DFT results

Co2Si-type dinickel germanide(101) slab, Ge termination above Ni and 2 Ni
functional: DFT-r2SCAN
displacement of surface germanium atoms away from the middle of the slab: -0.09 Å

Th3P4-type La3Se4(110) slab, a half layer of Se termination above La
functional: r2SCAN+rVV10
displacement of surface selenium atoms away from the middle of the slab: -0.04 Å

hexagonal Bi2PdZr6(10-10) slab (P-62m), Zr termination above Bi
functional: DFT-r2SCAN
displacement of surface zirconium atoms away from the middle of the slab: -0.36 Å